DFT results

crystal	symmetry	theory	remark	total spin moment [μB/formula unit]
Mg₂NCl (magnesium nitride chloride)	No. 129	DFT-r2SCAN	-	0.00
NdUO₄	No. 141	DFT-r2SCAN	4f moments left out	1.00
La₄YSi₂B₈	No. 127	DFT-r2SCAN	-	0.00
Mg2ZnP2	P3m1	r2SCANh	-	0.00
Li₂MnGeSe₄	No. 121	DFT (LDA)	another spin order may be lower	5.00
ReRhPt	No. 107	DFT-r2SCAN	-	0.00
Ba₁₆MnHf₇O₃₂	No. 123	DFT-r2SCAN	-	0.00
rhombohedral double perovskite Ba₂BiTaO₆	-	DFT-r2SCAN	-	0.00
CoTi2Te5	P-31m	r2SCAN+rVV10	the magnetic order is undecided	0.34
antiperovskite potassium auride oxide	-	rev-vdW-DF2	-	0.00
LuBO₃ (lutetium borate)	No. 144	DFT-r2SCAN	-	0.00
TaCoW₂	No. 216	DFT (LDA)	not the ground state	1.28
Ga₃AsS₃	No. 7	DFT-r2SCAN	-	0.00
Sc4C2Se	Cmcm	DFT-r2SCAN	-	0.00
Cs₃AuF₆	No. 12	DFT-r2SCAN	-	0.00
Mn₆RuPtN₂	No. 123	DFT-PBEsol	doubtful; another spin order may be lower	10.27